Simulation summary

With r2SCAN+rVV10 with HSE06 band edges, we obtain for tetragonal GeO2(100) contacted by fcc Au(100) (remark: this method failed a lab check: a barrier's change between two metals on one substrate) an Ec − EF at the interface of -0.22 eV and an EF − Ev at the interface of 3.97 eV.
Calculations on the AlAs(001)/V3B2 interface with r2SCAN with HSE06 band edges (remark: this method failed its lab check) yield an Ec − EF at the interface of 0.54 eV and an EF − Ev at the interface of 1.46 eV.
Calculations on cubic CoO(100) contacted by fcc Pb(110) with r2SCAN+rVV10 with HSE06 band edges (remark: this method failed a lab check: a barrier's change between two metals on one substrate) yield an Ec − EF at the interface of 2.04 eV and an EF − Ev at the interface of 1.57 eV.
With r2SCAN with HSE06 band edges, we obtain for the AlGaAs2(001)/LaRu2 interface (remark: this method failed its lab check) an Ec − EF at the interface of 0.51 eV and an EF − Ev at the interface of 1.23 eV.
Calculations on Au(001) on rutile-type TiO2(101) with r2SCAN+rVV10 with HSE06 band edges yield an Ec − EF at the interface of 0.61 eV. Experimentally, Au on TiO2 (amorphous) has a Schottky barrier for electrons of 0.75 eV (303 K, ideality factor 15.6, ALD film, nanostructured Au contacts, I-V).
Calculations on stannite Ag2ZnSnS4(001) contacted by L21 Co2FeAl(100) with r2SCAN+rVV10 with HSE06 band edges (remark: this method failed a lab check: a barrier's change between two metals on one substrate) yield an Ec − EF at the interface of 0.21 eV and an EF − Ev at the interface of 1.12 eV.
With r2SCAN with hybrid band edges, we obtain for the interface between a-SrTiO3 and 1L WS2 (remark: a learned potential made the glass; this method failed its lab check) a conduction band offset (CBO, SrTiO3 relative to WS2) of 2.744 eV and a valence band offset (VBO, hole barrier) of 0.913 eV.
With r2SCAN+rVV10 with HSE06 band edges, we obtain for cubic SrO(100) contacted by β-Mo2N(100) (remark: this method failed a lab check: a barrier's change between two metals on one substrate) an Ec − EF at the interface of 1.72 eV and an EF − Ev at the interface of 3.05 eV.
Calculations on the TiC(111)/4H-SiC(0001) interface with DFT-r2SCAN (remark: the cell has a built-in field; an idealized interface; this method failed its lab check on Si and Ge) yield an n-type SBH of 1.07 eV and a Schottky barrier height for holes of 1.53 eV.
With r2SCAN+rVV10 with HSE06 band edges, we obtain for monoclinic AlNbO4(001) contacted by tetragonal Hf3Te2(001) (remark: this method failed a lab check: a barrier's change between two metals on one substrate) an Ec − EF at the interface of 0.901 eV and an EF − Ev at the interface of 4.21 eV.
With r2SCAN+rVV10 with HSE06 band edges, we obtain for Ni(111) on polar orthorhombic hafnia-type ZrO2(100) an Ec − EF at the interface of 1.56 eV. As measured, Ni on ZrO2 (cubic) has a Schottky barrier for electrons of 2.04 eV (single crystal, (001) face, yttria-stabilised, about 0.5 monolayer Al at interface, from gap 5.80 eV minus hole barrier, XPS).
Calculations on wurtz-stannite Cu2CdSiS4(010) contacted by fcc Ag(110) with r2SCAN+rVV10 with HSE06 band edges (remark: this method failed a lab check: a barrier's change between two metals on one substrate) yield an Ec − EF at the interface of 0.995 eV and an EF − Ev at the interface of 1.36 eV.
Calculations on cubic SrF2(111) contacted by cubic LaH2(111) with r2SCAN+rVV10 with HSE06 band edges (remark: this method failed a lab check: a barrier's change between two metals on one substrate) yield an Ec − EF at the interface of 1.42 eV and an EF − Ev at the interface of 7.65 eV.
With r2SCAN+rVV10 with HSE06 band edges, we obtain for monoclinic As2Se3(010) contacted by tetragonal Sn(110) (remark: this method failed a lab check: a barrier's change between two metals on one substrate) an Ec − EF at the interface of 0.911 eV and an EF − Ev at the interface of 1.05 eV.
With r2SCAN with HSE06 band edges, we obtain for NbC on InGaP2(110) (remark: this method failed a lab check: a barrier's change between two contacts on one III–V crystal; this method failed a lab check: a barrier's change between two nitrides or other such compounds on Si or Ge) an Ec − EF at the interface of 0.64 eV and an EF − Ev at the interface of 1.10 eV.
Calculations on the O-terminated diamond(100)/IrSn2 interface with r2SCAN with HSE06 band edges (remark: this method failed its lab check) yield an Ec − EF at the interface of 2.65 eV and an EF − Ev at the interface of 2.65 eV.
With r2SCAN with HSE06 band edges, we obtain for the 3C-SiC(100)/Au3In interface (remark: this method failed its lab check) an Ec − EF at the interface of 0.17 eV and an EF − Ev at the interface of 2.05 eV.
With r2SCAN+rVV10 with HSE06 band edges, we obtain for tetragonal Ca2ZnN2(110) contacted by fcc Au(111), lattice match 2 (remark: this method failed a lab check: a barrier's change between two metals on one substrate) an Ec − EF at the interface of 0.578 eV and an EF − Ev at the interface of 1.02 eV.
With r2SCAN with HSE06 band edges, we obtain for the InAlAs2(001)/YGa2 interface (remark: this method failed its lab check) an Ec − EF at the interface of 0.14 eV and an EF − Ev at the interface of 1.22 eV.
Calculations on the InP(100)/Gd5Si3 interface with r2SCAN with HSE06 band edges (remark: this method failed its lab check; 4f levels left out) yield an Ec − EF at the interface of 0.19 eV and an EF − Ev at the interface of 1.15 eV.